Task: estimate the PBE result for zinc-blende AlAs [F-43m].
Answer: cell volume V (8 atoms) 188.5 Å³

Task: estimate the LDA result for Cu2MoMg [P4/mmm].
Answer: cell volume V 53.72 Å³ and number of atoms in the cell 4

Task: estimate the SevenNet-l3i5 (machine-learned potential) result for Cd2SO4 [P2/c] (remark: doubtful: it relaxed to a cell whose proportions differ from the given one's by over 8%).
Answer: cell volume V (Z = 2) 257.2 Å³

Q: What does r2SCAN+rVV10 give for MoYI4Br2 [C2]?
A: The cell volume V (Z = 4) is 1542 Å³.

Task: estimate the r2SCAN result for Sc3PdCu8 [P3m1].
Answer: cell volume V (Z = 1) 169.2 Å³

Q: What does r2SCAN+rVV10 give for Sn2BF7 [Ima2]?
A: The cell volume V is 610.8 Å³, the number of atoms in the cell is 40 and the volume per atom is 15.27 Å³.

Task: estimate the r2SCAN+rVV10 result for PbSn2S3 [I4/mmm].
Answer: cell volume V 298.4 Å³ and number of atoms in the cell 12

Q: What does r2SCAN give for AlNi2Pt6 [C2/m]?
A: The cell volume V is 255.1 Å³, the number of formula units Z is 2 and the volume per atom is 14.17 Å³.

Q: What does r2SCAN give for V6GaSi [Amm2]?
A: The cell volume V is 211.7 Å³, the number of atoms in the cell is 16 and the volume per atom is 13.23 Å³.

Q: What does r2SCAN give for Rh2Sm2Na [Immm]?
A: The cell volume V (10 atoms) is 222.6 Å³.

Q: What does r2SCAN give for Pt3Y2La3 [P63/mcm]?
A: The cell volume V is 422.1 Å³ and the number of formula units Z is 2.

Q: What does r2SCAN give for SrCO3 [C2/c]?
A: The cell volume V is 268.4 Å³, the number of atoms in the cell is 20 and the volume per atom is 13.42 Å³.

Q: What does r2SCANh give for ScCuS2 [P3m1]?
A: The cell volume V (Z = 1) is 72.72 Å³ and the volume per atom is 18.18 Å³.

Q: What does rev-vdW-DF2 give for Hg2SSe [Amm2]?
A: The cell volume V is 190.4 Å³ and the number of formula units Z is 2.

Task: estimate the PBEsol result for GaNaCs2Br6 [Fm-3m].
Answer: cell volume V (40 atoms) 1278 Å³

Task: estimate the LDA result for Ni8PtFe2Mn [Pmmm].
Answer: cell volume V (12 atoms) 129.4 Å³

Task: estimate the r2SCAN+SOC result for SnAgAu [Imm2].
Answer: cell volume V (6 atoms) 129.6 Å³

Task: estimate the HSE06 result for Au2Ni4MnMgN2 [I4/mmm] (remark: not the ground state; doubtful).
Answer: cell volume V (20 atoms) 241.7 Å³

Q: What does r2SCAN+rVV10 give for HfIn3Sc3Se8 [R-3m]?
A: The cell volume V (hexagonal axes) is 1176 Å³ and the number of formula units Z is 3.

Q: What does MEAM (force field) give for AgZr2 [I4/mmm]?
A: The cell volume V is 127.4 Å³, the number of atoms in the cell is 6 and the volume per atom is 21.23 Å³.

Q: What does PBEsol give for MnFe3Ta2 [R-3m] (remark: doubtful)?
A: The cell volume V (hexagonal axes, 18 atoms) is 223.6 Å³.

Task: estimate the r2SCAN+U+rVV10 result for 2H-CuYO2 [P63/mmc].
Answer: cell volume V 121.8 Å³, number of atoms in the cell 8 and volume per atom 15.22 Å³

Task: estimate the HSE06 result for MgHo4S7 [Cm].
Answer: cell volume V (Z = 2) 519.6 Å³

Q: What does r2SCAN give for scheelite-type ZnCaF4?
A: The cell volume V is 304.9 Å³ and the number of atoms in the cell is 24.

Task: estimate the vdW-DF-cx result for CuAl2-type NiTa2 [I4/mcm].
Answer: cell volume V 183.4 Å³ and number of atoms in the cell 12

Task: estimate the r2SCAN result for SrMgSi [Pnma].
Answer: cell volume V (Z = 4) 303.4 Å³ and volume per atom 25.28 Å³

Q: What does MACE-MPA-0 (machine-learned potential) give for MoHfZrSi6 [P2]?
A: The cell volume V is 137.9 Å³, the number of atoms in the cell is 9 and the volume per atom is 15.32 Å³.

Q: What does MACE-MPA-0 (machine-learned potential) give for TaVSi2 [Pmm2] (remark: doubtful: it relaxed to a cell whose proportions differ from the given one's by over 8%)?
A: The cell volume V is 58.60 Å³ and the number of atoms in the cell is 4.

Task: estimate the MACE-MPA-0 (machine-learned potential) result for Cd2Pb3S5 [I4/mmm].
Answer: cell volume V (20 atoms) 497.3 Å³ and volume per atom 24.86 Å³

Q: What does r2SCAN give for Be3N2 [Pn-3m]?
A: The cell volume V (Z = 2) is 66.80 Å³.

Q: What does r2SCAN+rVV10 give for PdAgCl6 [C2/c]?
A: The cell volume V is 761.3 Å³, the number of formula units Z is 4 and the volume per atom is 23.79 Å³.

Task: estimate the optB86b-vdW result for CsCl-type AlIr.
Answer: cell volume V 27.16 Å³ and number of atoms in the cell 2